Simulation summary

We ran r²SCAN+rVV10 on Mn2PtBe2 [I4/mmm] and found that its total spin moment is 0.00 μB per formula unit.
We ran r²SCAN+U+rVV10 on MnGeO₃ [#15] and found that its total spin moment is 0.00 μB per formula unit.